Computed values

Crystal & Symmetry & Case & Theory & Remark & Result \\
\hline
TaRhCoCu & F-43m & - & AM05 & - & density of states N(E) averaged over approximately E_F ± 0.2 eV 0.296 states/eV per atom; mean Fermi velocity ⟨v_F⟩ 4.139 10⁵ m/s \\
kotulskite (PdTe) & - & - & LDA & - & density of states N(E) averaged over approximately E_F ± 0.2 eV 0.495 states/eV per atom; mean Fermi velocity ⟨v_F⟩ 5.968 10⁵ m/s; G_VRH 26.69 GPa; isotropic Young's modulus in the Voigt–Reuss–Hill (VRH) scheme 74.57 GPa; second-order elastic constant C11 156.1 GPa; second-order elastic constant C12 115.8 GPa \\
CaLa2CoO6 & R-3 & - & PBEsol & - & density of states N(E) averaged over approximately E_F ± 0.2 eV 0.602 states/eV per atom; spin polarization ratio near the Fermi energy -99.97 %; G_VRH 46.75 GPa; isotropic Young's modulus in the Voigt–Reuss–Hill (VRH) scheme 126.2 GPa; second-order elastic constant C11 225.0 GPa; second-order elastic constant C12 99.68 GPa \\
Ta2W2Ir & I4/mmm & - & r²SCAN & - & density of states N(E) averaged over approximately E_F ± 0.2 eV 0.701 states/eV per atom; G_VRH 76.97 GPa; isotropic Young's modulus in the Voigt–Reuss–Hill (VRH) scheme 211.7 GPa; second-order elastic constant C11 354.4 GPa; second-order elastic constant C12 292.6 GPa; second-order elastic constant C13 206.9 GPa \\
Ti3Ir2PtAl3 & P-62m & - & r²SCAN & - & density of states N(E) averaged over approximately E_F ± 0.2 eV 0.260 states/eV per atom \\
KInGe & P-6m2 & - & PBEsol+D3(BJ) & - & density of states N(E) averaged over approximately E_F ± 0.2 eV 0.134 states/eV per atom \\
InCuSe2 & R-3m & on the lattice of YCuSe2 & rev-vdW-DF2 & - & density of states N(E) averaged over approximately E_F ± 0.2 eV 0.169 states/eV per atom; mean Fermi velocity ⟨v_F⟩ 2.600 10⁵ m/s \\
WTiCN & R3m & at 7.5 GPa & r²SCAN & - & density of states N(E) averaged over approximately E_F ± 0.2 eV 0.310 states/eV per atom; mean Fermi velocity ⟨v_F⟩ 6.641 10⁵ m/s \\
GeBiS & C2/m & - & SCAN+rVV10 & - & density of states N(E) averaged over approximately E_F ± 0.2 eV 0.163 states/eV per atom \\
MgVRh2 & Fm-3m & - & r²SCAN & - & density of states N(E) averaged over approximately E_F ± 0.2 eV 0.967 states/eV per atom; mean Fermi velocity ⟨v_F⟩ 1.979 10⁵ m/s; spin polarization ratio near the Fermi energy 82.58 %; G_VRH 33.29 GPa; isotropic Young's modulus in the Voigt–Reuss–Hill (VRH) scheme 94.20 GPa; second-order elastic constant C11 202.0 GPa \\
Ba3Al2Ge2(100) & Immm & 10.8 Å film & PBEsol & - & density of states N(E) averaged over approximately E_F ± 0.2 eV 0.969 states/eV per atom \\
Pd8SnAs2(100) & P-1 & 8.9 Å film & HSE06 & - & density of states N(E) averaged over approximately E_F ± 0.2 eV 0.303 states/eV per atom \\
Rh2Cu3 & R-3m & +1.5% biaxial strain in the (0001) plane, other dimensions held & HSE06 & - & density of states N(E) averaged over approximately E_F ± 0.2 eV 0.585 states/eV per atom; elastic strain energy 7.348 meV/atom; mean in-plane stress (negative in compression) 5.859 GPa \\
HfCoSi(001) & Pnma & 14.0 Å film & PBEsol & - & density of states N(E) averaged over approximately E_F ± 0.2 eV 0.829 states/eV per atom \\
Ga8Sn(110) & I4/mmm & 6.1 Å film & PBEsol & doubtful & density of states N(E) averaged over approximately E_F ± 0.2 eV 0.395 states/eV per atom \\
MoV2S4Se2 & P-3m1 & - & vdW-DF2 & - & density of states N(E) averaged over approximately E_F ± 0.2 eV 0.641 states/eV per atom; spin polarization ratio near the Fermi energy 46.81 %; largest local spin magnetic moment μ_spin 1.114 μ_B \\
Nb3Mo3PbGe & R3 & - & PBEsol & - & density of states N(E) averaged over approximately E_F ± 0.2 eV 0.442 states/eV per atom; G_VRH 99.83 GPa; isotropic Young's modulus in the Voigt–Reuss–Hill (VRH) scheme 258.5 GPa; second-order elastic constant C11 338.5 GPa; second-order elastic constant C12 140.0 GPa; second-order elastic constant C13 152.3 GPa \\
CrPt7 & Fm-3m & - & OFR2 & - & density of states N(E) averaged over approximately E_F ± 0.2 eV 1.452 states/eV per atom; largest local spin magnetic moment μ_spin 3.185 μ_B \\
Pb4N2HBr & R-3m & - & HSE06 & - & density of states N(E) averaged over approximately E_F ± 0.2 eV 0.098 states/eV per atom \\
Pd3In & Pm-3m & - & LDA & - & density of states N(E) averaged over approximately E_F ± 0.2 eV 0.854 states/eV per atom; mean Fermi velocity ⟨v_F⟩ 3.406 10⁵ m/s \\
BaCdAu2As2 & P-3m1 & - & r²SCAN & - & density of states N(E) averaged over approximately E_F ± 0.2 eV 0.247 states/eV per atom \\
TaH & Cccm & - & LDA & - & density of states N(E) averaged over approximately E_F ± 0.2 eV 0.232 states/eV per atom; mean Fermi velocity ⟨v_F⟩ 6.840 10⁵ m/s \\
Ir2Au & Fd-3m & on the lattice of Ni2Au & PBEsol & - & density of states N(E) averaged over approximately E_F ± 0.2 eV 1.242 states/eV per atom; direction-averaged ω_p 5.266 eV; product of resistivity and electron mean free path, averaged over directions 5.951 10⁻¹⁶ Ω m² \\
KPt2P2 & I4/mmm & - & BEEF-vdW & - & density of states N(E) averaged over approximately E_F ± 0.2 eV 0.442 states/eV per atom \\